Simulation summary

Compound	Space group	Functional	m_e* [m0]
AgCd₂GaS₄	I4̄2m, #121	mBJ	0.25